At the r2SCAN+rVV10 level, β-KrF2 (at a pressure of 4 GPa) shows an electron band mass of 0.84 m0.
At the DFT-r2SCAN level, monoclinic Na2U2O7 [C2/m] shows an electron band mass of 16.00 m0.
At the r2SCAN+rVV10 level, cubic Tl3VS4 [I-43m] shows an electron band mass of 2.00 m0.
At the r2SCAN+U level, orthorhombic SrLaMnFeO6 [Pmma] shows an electron band mass of 0.73 m0.
At the r2SCAN+rVV10 level, orthorhombic Cs2AgBr2F2 [Cmce] shows an electron band mass of 7.00 m0.
According to r2SCAN+U, Li3Cr3TiO8 [R-3m] has an electron band mass of 3.70 m0.
At the DFT-PBEsol level, MgCu2SiS4 [I-42m] shows an electron band mass of 0.23 m0.
At the DFT-r2SCAN level, monoclinic Na3CeU2N6 [C2/m] shows an electron band mass of 12.00 m0.
At the r2SCAN+rVV10 level, LiAg2YBr6 [R-3] shows an electron band mass of 0.42 m0.
At the DFT-r2SCAN level, trigonal NaTl3W2O8 [P-3m1] shows an electron band mass of 0.73 m0.
According to DFT (LDA), monoclinic Mg2Zn3O5 [Cm] has an electron band mass of 0.23 m0.
At the r2SCAN+rVV10 level, monoclinic Li2C5O5·2H2O [C2/c] shows an electron band mass of 8.90 m0.
According to rev-vdW-DF2, trigonal SrGaSiH [P3m1] (ε_biax = -1.2% in the (10-10) plane) has an electron band mass of 0.28 m0.
According to DFT-r2SCAN, orthorhombic CsMgPdF6 [Imma] has an electron band mass of 6.60 m0.
At the DFT-r2SCAN level, monoclinic LiCoUS3 [P2_1/m] shows an electron band mass of 13.00 m0.
According to DFT-r2SCAN, CaSnO3 [C2/c] has an electron band mass of 0.39 m0.
At the r2SCAN+D3(BJ) level, triclinic C4H6N4O3S2 [P-1] (at a pressure of 1 GPa) shows an electron band mass of 2.75 m0.
At the r2SCAN+rVV10 level, monoclinic PdGeTe3 [C2/m] shows an electron band mass of 0.33 m0.
At the DFT-r2SCAN level, triclinic AgB2S4O16 [P-1] shows an electron band mass of 17.00 m0.
According to r2SCAN+rVV10, trigonal Cs3KNa2Bi2 [P3m1] has an electron band mass of 0.14 m0.
At the DFT-r2SCAN level, tetragonal Cs2GeF2Br4 [I4/mmm] shows an electron band mass of 0.66 m0.
At the AK13 level, tetragonal CuIn3P2S2 [P-4m2] shows an electron band mass of 0.17 m0.
At the r2SCAN+rVV10 level, monoclinic C6H4B2Cl6N2Se [C2/c] shows an electron band mass of 19.00 m0.
According to DFT (LDA), tetragonal K4WO5 [I4] has an electron band mass of 0.67 m0.